Simulation summary

Calculations on Bi4Te5 (R3m, rhombohedral) with HSE06+D3 yield a calculated least direct gap of 0.56 eV and a density of 8.32 g/cm³.

With r2SCAN, we obtain for BaBe2Si2O7 (Pmn21) an isochoric specific heat at 298 K of 0.562 J/(g K).

With r2SCAN, we obtain for LaZn7Al5 (Imm2) an absorption of a small sphere in water (400 to 700 nm) of 8.2 μm²/μm³ and an absorption of a small sphere in water (700 to 1350 nm) of 2.3 μm²/μm³.

With r2SCAN+U, we obtain for CaPu(BO3)2 (R-3, rhombohedral) an energy above hull of 51 meV/atom and a density of 5.45 g/cm³.

Calculations on TaPd2Pt8 (C2/m, monoclinic) with r2SCAN yield a formation energy of -0.4 eV/atom.

With r2SCAN, we obtain for La8PtIn2 (C2/m) a nearest neighbours (La–Pt) of 2.88 Å, a nearest neighbours (La–La) of 3.15 Å and a nearest neighbours (La–In) of 3.39 Å.

With r2SCAN, we obtain for ScMgAuGa (F-43m, cubic) an interband ε2 (3 eV) of 15 and an interband ε2 (5 eV) of 5.4.

With r2SCAN+U, we obtain for BaMn2O(PO4)2 (C2, monoclinic) (T = 300 K) a median free path (heat carriers) of 14 nm, a median speed (heat carriers) of 2.5 km/s and a median lifetime (heat carriers) of 5.8 ps.

Calculations on LaCuTeS (R-3m, rhombohedral) with r2SCAN+rVV10 yield a mean Bader charge (La) of 1.84 e, a mean Bader charge (Cu) of 0.26 e, a mean Bader charge (Te) of -0.85 e and a mean Bader charge (S) of -1.24 e.

With r2SCAN, we obtain for Mn3CuAl4 (Pmmm, orthorhombic) a density of states within about 0.2 eV of the Fermi level of 0.561 states/eV per atom, a spin polarisation near the Fermi level of -31.28 % and a largest spin moment on one atom of 2.757 μB.

With r2SCAN, we obtain for neodymium oxytelluride (I4/mmm, tetragonal) a static dielectric constant of 20.

Calculations on electrons in the conduction band of Cu2ZnSnSe2S2 (Fmm2, orthorhombic) with r2SCAN with spin–orbit coupling (remark: The undoped crystal's own electrons and holes change the coefficient by 10 μV/K or more up to 10¹⁹ per cm³ at 600 K and up to 10¹⁹ at 900 K, and the second set's often at heavier doping and lower temperature too. Those values hang on the gap, and on giving electrons and holes the same relaxation time. r2SCAN usually makes a gap too narrow. HSE06 gives these bands a gap of 0.82 eV) yield a highest power factor over relaxation time (with a coefficient of at least 100 microvolt per K, 300 K) of 0.92 ×10¹⁰ W/(m K² s) and a highest power factor over relaxation time (with a coefficient of at least 100 microvolt per K, 600 K) of 12 ×10¹⁰ W/(m K² s).